K5AsS4Br2 in Amm2, orthorhombic by r2SCAN with independent particles and HSE06's gap → Abbe number Vd 22.7, polarization anisotropy of the absorption onset 0.25 eV, IPA optical dielectric constant 3.16, theoretical maximum solar cell efficiency for a film 500 nm thick 0.4 %, absorption coefficient at 589 nm 0.00 per μm
CaO3 in Aea2, orthorhombic by r2SCAN with independent particles and HSE06's gap → Abbe number Vd 53.2, polarization anisotropy of the absorption onset 0.24 eV, IPA optical dielectric constant 2.86, theoretical maximum solar cell efficiency for a film 500 nm thick 0.0 %, absorption coefficient at 589 nm 0.00 per μm